At the r2SCAN shifted to the HSE06 gap level, cubic rubidium cerium uranium oxide (Rb2CeUO6) (Fm-3m) shows an E_onset (direct absorption, α = 10/μm) of 4.05 eV, a direct-transition absorption coefficient α(589 nm) of 0.00 per μm and a η_max of an ideal 0.5 μm thick solar cell (direct transitions only) of 0.2 %.
According to DFT-r2SCAN, chalcopyrite AgGaSe2 (remark: signs depend on the cell's orientation) has a piezoelectric strain coefficient d14 of 13.1 pC/N and a piezoelectric strain coefficient d36 of 0.0 pC/N. In the lab, AgGaSe2 (I-42d) shows a piezoelectric coefficient d14 of 9 pC/N (single crystal) and a piezoelectric coefficient d36 of 3.7 pC/N (single crystal).
At the DFT-r2SCAN level, orthorhombic Ti-In compound Ti5In (Cmmm) shows a 11 component of the elastic stiffness tensor in Voigt notation of 135 GPa, a 12 component of the elastic stiffness tensor in Voigt notation of 97.2 GPa, a 13 component of the elastic stiffness tensor in Voigt notation of 94.2 GPa, a 22 component of the elastic stiffness tensor in Voigt notation of 138 GPa, a 23 component of the elastic stiffness tensor in Voigt notation of 89.5 GPa and a 33 component of the elastic stiffness tensor in Voigt notation of 139 GPa.
According to DFT-r2SCAN, NdNi9Si2 (I41/amd) has an Im ε_inter at ħω = 3 eV of 10 and an Im ε_inter at ħω = 5 eV of 6.2.
At the DFT (LDA) level, monoclinic sodium scandium chromium selenide (Na2ScCrSe4) (P2/m) (120-degree spiral spin configuration) shows a total magnetic moment per atom of 0.00 μ_B/atom.
At the r2SCAN+rVV10 level, rhombohedral BaSrAsCl (R3m) shows a volume of 33.2 A^3/atom.
At the DFT-r2SCAN level, cubic Rh-Ir-In compound RhIrIn2 (Fm-3m) shows a volume of 16.6 A^3/atom.
According to r2SCAN+rVV10 shifted to the HSE06 gap, beta-GaSe (P63/mmc) has a refractive index for 589 nm light polarised normal to the c axis of 2.88 and a refractive index n in the crystallographic c direction at λ = 589 nm of 2.92. Experimentally, GaSe (phase not stated) has a refractive index of 2.9 (single crystal, at 1152.3 nm, in the basal plane) and a refractive index of 2.46 (single crystal, at 5300 nm, along c, 293 K).
According to SevenNet-l3i5 (machine-learned potential), Ti2Co3Mg2 (R3m) has a volume of 14.3 A^3/atom.
According to r2SCAN+U, orthorhombic cobalt vanadium oxide (CoV3O8) (Iba2) has a total magnetic moment per atom of 0.00 μ_B/atom.
At the r2SCAN+rVV10 level, monoclinic C24H26Cl14N4Si (C2/m) shows an electron effective mass along b of 13 m_e, an effective mass of electrons at an angle of 20° to the normal of the (100) plane of 13 m_e and a me* at 20° from c of 44 m_e.
According to DFT-PBEsol, full-Heusler LiPd2Ge has a mass per unit volume of 9.039 g/cm3, an average nearest-neighbour interatomic distance of 2.594 angstrom, a cell parameter a of 5.990 angstrom and a mean bond length between the Pd site and its 8 nearest neighbours of 2.594 angstrom. In experiments on it, a = 6.01 Å (Heusler (L2_1A type), X-ray diffraction).
According to r2SCAN with spin–orbit coupling, rhombohedral Bi2TeSe2 (R3m) (remark: The undoped crystal's own electrons and holes change the coefficient by 10 μV/K or more up to 10¹⁸ per cm³ at 300 K, up to 10¹⁹ at 600 K and up to 10²⁰ at 900 K, and the second set's often at heavier doping and lower temperature too. Those values, of which some even have their sign reversed, hang on the gap, and on giving electrons and holes the same relaxation time. r2SCAN usually makes a gap too narrow. HSE06 gives these bands a gap of 0.05 eV) has an intrinsic Saa(300 K) of -32 uV/K, an intrinsic Saa(900 K) of -33 uV/K, an intrinsic Seebeck coefficient along the c axis at 600 K of 134 uV/K and an intrinsic Seebeck coefficient along the c axis at 900 K of 187 uV/K.
According to r2SCAN+rVV10, Mg(0001) on ZrSi(111) (FeB structure) has a work of separation of 1.73 J m⁻², an effective work of adhesion min(W_sep, 2γ_metal) of 1.33 J m⁻², a θc of 0 degrees and a separation between the metal and substrate slabs of 1.60 angstrom.
At the DFT-r2SCAN level, hexagonal yttrium aluminum nitride (Y4AlN3) (P6_3/mmc) shows a ρλ figure of merit along the worst transport axis of 220 ×10⁻¹⁶ Ω m².
At the rMGGAC level, Hf2ZrGeS8 (Cmmm) shows a density of states within about 0.4 eV of the Fermi energy of 0.127 states/eV per atom.
According to DFT-r2SCAN, orthorhombic Lu-Ni-Al compound Lu2Ni2Al (Immm) has a ρλ figure of merit along the worst transport axis of 27.6 ×10⁻¹⁶ Ω m².
According to DFT-HSE06, Zn on Ga's site next to a vacancy of Ga in zinc-blende GaAs (F-43m) (remark: the host may rearrange around Zn_Ga–v_Ga(-1); Zn_Ga–v_Ga can rearrange into a lower defect) has a double acceptor level (1-/2-) above Ev of 0.49 eV and a double acceptor level (1-/2-) below Ec of 0.86 eV.
According to GFN1-xTB (tight binding), tetragonal ordered Sn0.125Ge0.75Si0.125 (I-4) (under biaxial strain of +3% in the (001) plane, other dimensions fixed) has a minimum optical phonon frequency ω_min at the Γ point (imaginary modes negative) of 67.57 cm⁻¹.
At the r2SCAN with the coupling to phonons level, hexagonal Ba4Al4Ge3Si (P-6m2) (spin-orbit: if heavy) shows a linear specific heat coefficient γel (r2SCAN, incl. any SOC correction) of 37.30 mJ/(mol K²).
At the DFT-HSE06 level, orthorhombic lithium oxide (Li2O) (Pnma) shows a computed bandgap of 7.48 eV. As measured, Li2O (Fm-3m) has a band gap of 8.0 eV (single crystal).
At the r2SCAN+U level, monoclinic strontium hafnium vanadium oxide (SrHfVO5) (C2/c) (remark: elastically unstable) shows a 44 component of the elastic stiffness tensor in Voigt notation of 16.7 GPa, a 55 component of the elastic stiffness tensor in Voigt notation of 70.7 GPa, a 66 component of the elastic stiffness tensor in Voigt notation of 22.9 GPa, a 15 component of the elastic stiffness tensor in Voigt notation of 41.3 GPa, a 25 component of the elastic stiffness tensor in Voigt notation of 2.2 GPa and a 35 component of the elastic stiffness tensor in Voigt notation of -14.3 GPa.
According to r2SCAN+D3(BJ), 2H-TaS2 (-1.5% strain applied along the [1-100] axis) has a minimum optical phonon frequency ω_min at the Γ point (imaginary modes negative) of 25.35 cm⁻¹.
According to r2SCAN shifted to the HSE06 gap, triclinic InPO4·H2O (P-1) has a principal refractive index at 589 nm (axis nearly normal to the ab plane) of 1.65, a principal refractive index at 589 nm (28° from a) of 1.67 and an index of refraction at 45° to the b-axis for a wavelength of 589 nm of 1.68.